{"compound": "rhombohedral BaTiO3", "system": "Ge_O, 1 in every 21 substituted", "method": "GAM", "remark": "doubtful: it includes the strain energy of another functional's geometry", "substitution energy [eV]": 8.53}
{"compound": "Y3ZnAl2", "space_group": "P4/mmm", "system": "Si_Al, 1 in every 8 substituted", "method": "WC", "remark": "doubtful: it includes the strain energy of another functional's geometry", "substitution energy [eV]": -0.31}
{"compound": "La2FeZnC", "space_group": "P4/mmm", "system": "Cd_Zn, 1 in every 6 substituted", "method": "PBEsol", "remark": "doubtful", "substitution energy [eV]": -0.05}
{"compound": "ScAuZnIn", "space_group": "F-43m", "system": "Hg_Zn, 1 in every 8 substituted", "method": "r2SCAN+SOC", "remark": "doubtful: it includes the strain energy of another functional's geometry", "substitution energy [eV]": 0.05}
{"compound": "fcc Zr", "system": "Hf_Zr, 1 in every 27 substituted", "method": "HSE06", "substitution energy [eV]": 0.11}
{"compound": "CoAlSi", "space_group": "P2_1/m", "system": "Pd_Co, 1 in every 12 substituted", "method": "PBEsol", "substitution energy [eV]": 0.51}
{"compound": "ErCu2In", "space_group": "Fm-3m", "system": "Ge_In, 1 in every 8 substituted", "method": "PET-OMat-S (machine-learned potential)", "substitution energy [eV]": 0.04}
{"compound": "AlB4P3As2", "space_group": "R3m", "system": "Sb substituting for P (site 1 of 3), 1 in 12", "method": "SG4", "substitution energy [eV]": 1.66}
{"compound": "pyrite-type ZnO2", "system": "Cu_Zn, 1 in every 16 substituted", "method": "AM05", "remark": "doubtful: it includes the strain energy of another functional's geometry", "substitution energy [eV]": 1.98}
{"compound": "Ta3N5", "space_group": "Cmcm", "system": "V substituting for Ta (site 2 of 2), 1 in 18", "method": "r2SCAN", "substitution energy [eV]": 1.65}
{"compound": "Zr3TiN", "space_group": "R-3m", "system": "O_N, 1 in every 7 substituted", "method": "HSE06", "substitution energy [eV]": -2.02}
{"compound": "Pt4Ag5", "space_group": "I4/mmm", "system": "Cu_Pt, 1 in every 12 substituted", "method": "PET-OMat-S (machine-learned potential)", "substitution energy [eV]": -0.21}
{"compound": "kesterite-type Cu2ZnSnS4", "system": "Zr_Cu (site 1 of 2), 1 in every 8 substituted", "method": "PBEsol", "substitution energy [eV]": -0.16}
{"compound": "Cd5SeTe4", "space_group": "I-4m2", "system": "P_Te (site 2 of 2), 1 in every 12 substituted", "method": "PET-MAD-S 1.6 (machine-learned potential)", "substitution energy [eV]": 1.30}
{"compound": "MgLaNO", "space_group": "Pmc2_1", "system": "Al_Mg, 1 in every 8 substituted", "method": "HSE06", "remark": "doubtful: it includes the strain energy of another functional's geometry", "substitution energy [eV]": -0.07}
{"compound": "Cs2CdS2", "space_group": "Ibam", "system": "Zn substituting for Cd, 1 in 6", "method": "MACE-MPA-0+D3(BJ) (machine-learned potential)", "substitution energy [eV]": -0.23}
{"compound": "YAg2Al2", "space_group": "Cmme", "system": "Zn substituting for Al (5-fold site), 1 in 12", "method": "PBEsol", "substitution energy [eV]": 0.43}
{"compound": "Sc7AlN8", "space_group": "Pmmm", "system": "O substituting for N (site 1 of 4), 1 in 16", "method": "MACE-MPA-0 (machine-learned potential)", "substitution energy [eV]": -3.45}
{"compound": "PdGaAl", "space_group": "I4mm", "system": "Sn_Ga, 1 in every 9 substituted", "method": "PET-MAD-S 1.6 (machine-learned potential)", "substitution energy [eV]": 1.11}
{"compound": "Ge7S2Te5", "space_group": "Cm", "system": "As_Te (site 3 of 5), 1 in every 15 substituted", "method": "r2SCAN+rVV10", "substitution energy [eV]": 0.59}
{"compound": "PtAg3", "space_group": "Pm-3m", "system": "Sb_Pt, 1 in every 8 substituted", "method": "HSE06", "substitution energy [eV]": -0.10}
{"compound": "Hg2Zn2SeTe3", "space_group": "R3m", "system": "P_Se, 1 in every 4 substituted", "method": "r2SCAN+SOC", "remark": "doubtful: it includes the strain energy of another functional's geometry", "substitution energy [eV]": 1.32}
{"compound": "Ta2TiSi2C5", "space_group": "P3m1", "system": "Ge substituting for C (next to 4 Si), 1 in 15", "method": "MACE-MPA-0 (machine-learned potential)", "substitution energy [eV]": 0.86}
{"compound": "MgPd2Au5", "space_group": "Pbam", "system": "Ni substituting for Pd, 1 in 8", "method": "r2SCAN", "substitution energy [eV]": 0.93}